Calculations on VGa₃InSb₅ [R3m] with GGA-PBEsol yield a unit-cell volume (hexagonal axes, Z = 3) of 891.4 Å³ and a volume per atom of 29.71 Å³.